Simulation summary

C28H26Si2 (space group P-1) by r²SCAN+rVV10 -> unit cell volume (56 atoms) 577.9 Å³
AgPd3Au2Sn8 (space group Pm) by DFT (PBEsol) -> unit cell volume (Z = 1) 308.2 Å³, volume per atom 22.01 Å³
CaNbO3 (space group R3c) by r2SCAN meta-GGA -> unit cell volume (hexagonal axes) 372.1 Å³, number of atoms in the cell 30
Cu20NbO12(AsO4)7 (space group P1) by r²SCAN+U -> volume of the unit cell (Z = 1) 792.9 Å³
YAuS2 (space group R-3m) by r2SCAN meta-GGA -> cell volume (hexagonal axes, 12 atoms) 320.2 Å³
ErMgF5 (space group Immm) by r2SCAN meta-GGA -> unit cell volume 315.6 Å³, number of atoms in the cell 28
IrPtRu2Ni4Si4 (space group I4mm) by DFT (PBEsol) -> unit cell volume 291.6 Å³, number of atoms in the cell 24
4H-SnSe2 by MACE-MPA-0+D3(BJ) (machine-learned potential) -> volume of the unit cell 155.7 Å³, number of formula units Z 2
Se (space group C222_1) by rVV10 -> unit cell volume 234.1 Å³, number of atoms in the cell 8
SrNb (space group Pbcm) by r2SCAN meta-GGA -> unit-cell volume (Z = 40) 2886 Å³, volume per atom 36.08 Å³
Ag2HgSnSTe3 (space group Cm) by r2SCAN meta-GGA -> volume of the unit cell 501.7 Å³, number of formula units Z 2
NaScO2 (space group I41/amd) by r2SCAN meta-GGA -> volume of the conventional unit cell 180.2 Å³, number of formula units Z 4, volume per atom 11.26 Å³
NiCu2 (space group P-3m1) by r2SCAN meta-GGA -> cell volume 33.06 Å³, number of formula units Z 1
Sc2MgZn3 (space group P-3m1) by r2SCAN meta-GGA -> unit cell volume 214.2 Å³, number of formula units Z 2, volume per atom 17.85 Å³
LiF (space group P4_2/mnm) by r2SCAN meta-GGA -> cell volume V 82.24 Å³, number of atoms in the cell 8
BaCaF4 (space group P4/mmm) by DFT (PBE) -> cell volume V 102.1 Å³, number of formula units Z 1